a-Ni₅₆Ir₂₈P₁₆ | r2SCAN (remark: a learned potential made the glass; this method failed its lab check) | total thermal conductivity at 300 K: 6.81 W/(m K) | electronic thermal conductivity at 300 K: 6.27 W/(m K) | vibrational thermal conductivity at 300 K: 0.55 W/(m K)
a-Zr₇₅Mo₂₅ (at.%) | r2SCAN (remark: a learned potential made the glass; this method failed its lab check) | total thermal conductivity at 300 K: 6.04 W/(m K) | electronic thermal conductivity at 300 K: 5.41 W/(m K) | vibrational thermal conductivity at 300 K: 0.63 W/(m K)
amorphous W50B40Si10 | r2SCAN (remark: a learned potential made the glass; this method failed its lab check) | total thermal conductivity at 300 K: 4.50 W/(m K) | electronic thermal conductivity at 300 K: 4.01 W/(m K) | vibrational thermal conductivity at 300 K: 0.49 W/(m K)
a-Ni₇₀Si₃₀ (at.%) | r2SCAN (remark: a learned potential made the glass; this method failed its lab check) | total thermal conductivity at 300 K: 6.99 W/(m K) | electronic thermal conductivity at 300 K: 6.13 W/(m K) | vibrational thermal conductivity at 300 K: 0.87 W/(m K)
a-Ni₅₇W₄₃ | r2SCAN (remark: a learned potential made the glass; some cells are partly ordered; this method failed its lab check) | total thermal conductivity at 300 K: 6.00 W/(m K) | electronic thermal conductivity at 300 K: 5.43 W/(m K) | vibrational thermal conductivity at 300 K: 0.57 W/(m K)